{"compound": "L12 ScPd3", "method": "r2SCAN+rVV10", "volume of the conventional unit cell [Å³]": 62.41, "number of atoms in the cell": 4}
{"compound": "triclinic SnMoO3", "space_group": "P-1, triclinic", "method": "r2SCAN+rVV10", "volume of the unit cell (Z = 6) [Å³]": 450.9, "volume per atom [Å³]": 15.03}
{"compound": "rhombohedral BiSb2Te4", "space_group": "R-3m, rhombohedral", "method": "rev-vdW-DF2", "volume of the unit cell (hexagonal axes, 21 atoms) [Å³]": 692.1, "volume per atom [Å³]": 32.96}
{"compound": "orthorhombic Zn2MnGe2", "space_group": "Imm2, orthorhombic", "method": "RPBE", "conventional cell volume [Å³]": 191.3, "number of formula units Z": 2}
{"compound": "trigonal SrCa5P4", "space_group": "P-3m1, trigonal", "method": "HSE", "unit cell volume [Å³]": 276.2, "number of formula units Z": 1}
{"compound": "monoclinic NiCuSe2S2", "space_group": "P2/m, monoclinic", "method": "GGA-PBEsol", "conventional cell volume (6 atoms) [Å³]": 100.2}
{"compound": "tetragonal ScAgAu", "space_group": "I4mm, tetragonal", "method": "GGA-PBEsol", "unit cell volume (6 atoms) [Å³]": 107.3}
{"compound": "tetragonal GdTb(PO4)2", "space_group": "I-4m2, tetragonal", "method": "HSE", "volume of the conventional unit cell [Å³]": 294.7, "number of formula units Z": 2}
{"compound": "rhombohedral Ca2ScIO6", "space_group": "R3, rhombohedral", "method": "HSE", "unit cell volume (hexagonal axes, Z = 3) [Å³]": 396.5}
{"compound": "rhombohedral V2SCl2", "space_group": "R3m, rhombohedral", "method": "HSE", "cell volume V (hexagonal axes) [Å³]": 321.3, "number of formula units Z": 3}
{"compound": "cubic InN (indium(III) nitride)", "space_group": "F-43m, cubic", "method": "PET-MAD-S 1.6 (machine-learned potential)", "unit-cell volume [Å³]": 124.7, "number of atoms in the cell": 8, "volume per atom [Å³]": 15.59}
{"compound": "orthorhombic Ba2Y2AgAuSe2Te4", "space_group": "Amm2, orthorhombic", "method": "SevenNet-0 (machine-learned potential)", "unit cell volume (Z = 2) [Å³]": 736.4}
{"compound": "orthorhombic Ga3In2As4Sb", "space_group": "Imm2, orthorhombic", "method": "mBEEF", "cell volume [Å³]": 525.1, "number of formula units Z": 2, "volume per atom [Å³]": 26.25}
{"compound": "trigonal ScZrBe2Si2", "space_group": "P-3m1, trigonal", "method": "r²SCAN", "volume of the unit cell [Å³]": 88.56, "number of formula units Z": 1, "volume per atom [Å³]": 14.76}
{"compound": "CuGaSiSe4", "space_group": "I-4", "method": "HSE", "unit-cell volume (14 atoms) [Å³]": 330.4, "volume per atom [Å³]": 23.60}
{"compound": "rhombohedral SrCdSn2O6", "space_group": "R3, rhombohedral", "method": "HSE", "unit cell volume (hexagonal axes, Z = 3) [Å³]": 413.4}
{"compound": "Cs2IrI2Br4", "space_group": "I4/mmm", "method": "r2SCAN+rVV10", "unit cell volume [Å³]": 624.2, "number of formula units Z": 2}
{"compound": "orthorhombic Ti6Mo2N9", "space_group": "Immm, orthorhombic", "method": "r²SCAN", "volume of the conventional unit cell (Z = 2) [Å³]": 338.6}
{"compound": "tetragonal ZrSn", "space_group": "P4/mmm, tetragonal", "method": "r²SCAN", "unit cell volume [Å³]": 44.58, "number of atoms in the cell": 2, "volume per atom [Å³]": 22.29}
{"compound": "corundum-type Ti2O3", "space_group": "R-3c", "method": "GGA-PBEsol", "unit cell volume (hexagonal axes, 30 atoms) [Å³]": 304.6}
{"compound": "hexagonal La2AuZnGe2", "space_group": "P-6m2, hexagonal", "method": "GGA-PBEsol", "volume of the unit cell (Z = 1) [Å³]": 137.8}
{"compound": "rhombohedral CoFe", "space_group": "R-3m, rhombohedral", "method": "EAM (force field)", "volume of the unit cell (hexagonal axes, 6 atoms) [Å³]": 67.74}
{"compound": "hexagonal SrAl2O4 (strontium aluminate)", "space_group": "P6322, hexagonal", "method": "r²SCAN", "unit cell volume (14 atoms) [Å³]": 195.6}
{"compound": "tetragonal Sr4Ti2MnO10", "space_group": "I4/mmm, tetragonal", "method": "PBE+U", "cell volume V (34 atoms) [Å³]": 435.2}
{"compound": "tetragonal HfZrGe2O8", "space_group": "I-4, tetragonal", "method": "GGA-PBE", "unit cell volume [Å³]": 255.6, "number of atoms in the cell": 24}
{"compound": "LuGaH4F2", "space_group": "I4/mmm", "method": "HSE", "conventional cell volume [Å³]": 233.8, "number of atoms in the cell": 16}
{"compound": "rhombohedral Na2Ca2NF3", "space_group": "R-3m, rhombohedral", "method": "r²SCAN", "unit cell volume (hexagonal axes, Z = 3) [Å³]": 333.8}
{"compound": "tetragonal KAuSe2", "space_group": "P4/mbm, tetragonal", "method": "LDA", "unit-cell volume [Å³]": 201.6, "number of formula units Z": 2, "volume per atom [Å³]": 25.20}
{"compound": "tetragonal La4Y4Sc", "space_group": "I4/mmm, tetragonal", "method": "PET-MAD-S 1.6 (machine-learned potential)", "unit cell volume (Z = 2) [Å³]": 614.1}
{"compound": "PtAl5", "space_group": "P4/mmm", "method": "r²SCAN", "unit cell volume [Å³]": 92.71, "number of formula units Z": 1}
{"compound": "L12 Fe3Pt", "space_group": "Pm-3m", "method": "PET-OMat-S (machine-learned potential)", "cell volume (4 atoms) [Å³]": 52.23}
{"compound": "hexagonal ScHfZr3C4Sb", "space_group": "P63mc, hexagonal", "method": "r²SCAN", "unit cell volume [Å³]": 297.4, "number of atoms in the cell": 20, "volume per atom [Å³]": 14.87}